DFT results

Task: estimate the r2SCAN with spin–orbit coupling result for NiCaAs [P6_3/mmc, no. 194].
Answer: nickel orbital moment m_orb for S ∥ c 0.024 Bohr magnetons and Ni orbital moment for magnetization along the a axis 0.026 Bohr magnetons

Q: What does r2SCAN with spin–orbit coupling give for Ir2CoCr [Cmcm, no. 63]?
A: The chromium orbital moment m_orb for S ∥ c is 0.043 Bohr magnetons, the cobalt orbital moment m_orb for S ∥ c is 0.083 Bohr magnetons, the Cr orbital moment for magnetization along the b axis is 0.061 Bohr magnetons and the Co orbital moment for magnetization along the b axis is 0.074 Bohr magnetons.

Task: estimate the r2SCAN with spin–orbit coupling result for Ni15PtAl4 [P4/mmm].
Answer: Pt orbital moment for magnetization along the a axis 0.143 Bohr magnetons

Task: estimate the r2SCAN with spin–orbit coupling result for MgNbFeIr [F-43m].
Answer: iron orbital moment m_orb for S ∥ c 0.077 Bohr magnetons, iridium orbital moment m_orb for S ∥ c 0.035 Bohr magnetons, Fe orbital moment for magnetization along the a axis 0.065 Bohr magnetons and Ir orbital moment for magnetization along the a axis 0.021 Bohr magnetons